Within DFT (r2SCAN), WSb2O6 (#4) is found to have an average W Bader charge of 3.14 e, an average Sb Bader charge of 2.03 e and an average O Bader charge of -1.20 e.
Within hybrid DFT (HSE06), Na5TlF8 (#71) is found to have a computed bandgap energy of 5.53 eV.
Within PET-OMat-S (machine-learned potential), K8Au2TeCl5 (Cmmm) (far pair) is found to have a pair binding energy (negative = bound) of 0.745 eV.
Within DFT (r2SCAN), Cr2AlSi3 (#99) is found to have a (ρλ)_max (worst transport axis) of 41.7 ×10⁻¹⁶ Ω m² and a current spin polarization of -98 %.
Hole carriers in KHoS2 (#166) was studied in hybrid DFT (HSE06), where its 600 K Seebeck coefficient when doped to 1e+18 carriers per cubic centimeter equals 650 μV K⁻¹, its 600 K Seebeck coefficient when doped to 1e+19 carriers per cubic centimeter equals 452 μV K⁻¹, its 600 K Seebeck coefficient when doped to 1e+20 carriers per cubic centimeter equals 258 μV K⁻¹ and its 600 K Seebeck coefficient when doped to 1e+21 carriers per cubic centimeter equals 94 μV K⁻¹.
Within r²SCAN0, antifluorite magnesium silicide is found to have a static dielectric constant ε0 of 18.4. In the lab, Mg2Si (Fm-3m) shows a static permittivity of 18.8.
CeNi2P2 (#139) (biaxial ε∥ = +0.8%, (100) plane) was studied in DFT (PBEsol) (remark: doubtful: the average over energy may be far from the value at the Fermi level itself, and can even change the other way), where its density of states within about 0.2 eV of the Fermi energy equals 1.079 states/eV per atom.
the junction between BaxPb1−xSnO3 (x = 0.5) and LaInO3, coherently strained to (001)-oriented LaInO3 was studied in a dielectric-dependent hybrid + SOC, where its valence band offset of the first layer with respect to the second layer equals -0.124 eV, its computed band gap of the first layer equals 2.972 eV and its computed band gap of the second layer equals 4.780 eV.